Calculated properties

Within r2SCAN, SrEuMnO4 (I4mm) is found to have a mass density of 6.62 g/cm³, a signed distance to the hull of all other phases (positive above) of -9 meV per atom, a cohesive energy (E_coh) of 5.51 eV per atom and a DOS at the Fermi level of 0.76 per eV per atom.

Within WC, Ag₂Tl (Cm) (in the Ag₂Al lattice) is found to have a DOS within ~0.2 eV of E_F of 0.266 states/eV per atom.

ScCrRh₆ (P4/mmm) was studied in r2SCAN, where its relative change in magnetic moment per unit volumetric strain, (dM/M)/(dV/V) equals 1.38 and its bulk modulus under hydrostatic loading equals 217 GPa.

Within r2SCAN+U, β'-Mo₉O₂₆ is found to have an out-of-plane (⊥ ab) electron effective mass m* of 0.14 mₑ, an electron effective mass along a of 1.1 mₑ and an electron effective mass along b of 5.0 mₑ.